DFT results

Task: estimate the r2SCAN+rVV10 result for C4H7N3O6 [P21/c].
Answer: 2p-projected electron count per C site in the occupied bands 2.5, centre of gravity of the occupied C 2p states with respect to the top of the valence band -4.79 eV, 1s-projected electron count per H site in the occupied bands 0.6, centre of gravity of the occupied H 1s states with respect to the top of the valence band -5.14 eV, 2p-projected electron count per O site in the occupied bands 4.4 and centre of gravity of the occupied O 2p states with respect to the top of the valence band -3.01 eV

Task: estimate the r2SCAN result for Ta2V4Ga3N3 [C2/c].
Answer: 4p-projected electron count per Ga site in the occupied bands 2.3, occupied Ga 4p band center relative to the Fermi level -3.79 eV, 2p-projected electron count per N site in the occupied bands 4.1 and occupied N 2p band center relative to the Fermi level -6.70 eV

Q: What does r2SCAN+rVV10 give for Cs4ThNp3Se8 [R-3m]?
A: The 5p-projected electron count per Cs site in the occupied bands is 6.0, the occupied Cs 5p band center relative to the Fermi level is -10.49 eV, the 6d-projected electron count per Th site in the occupied bands is 2.4, the 5f-projected electron count per Th site in the occupied bands is 0.6, the occupied Th 5f band center relative to the Fermi level is -3.28 eV and the 6d-projected electron count per Np site in the occupied bands is 1.9.

Task: estimate the r2SCAN+rVV10 result for Ba4PSe2Br [P2/m].
Answer: 5p-projected electron count per Ba site in the occupied bands 6.0, centre of gravity of the occupied Ba 5p states with respect to the top of the valence band -13.28 eV, 3p-projected electron count per P site in the occupied bands 5.0, centre of gravity of the occupied P 3p states with respect to the top of the valence band -0.53 eV, 4p-projected electron count per Se site in the occupied bands 5.5 and centre of gravity of the occupied Se 4p states with respect to the top of the valence band -2.31 eV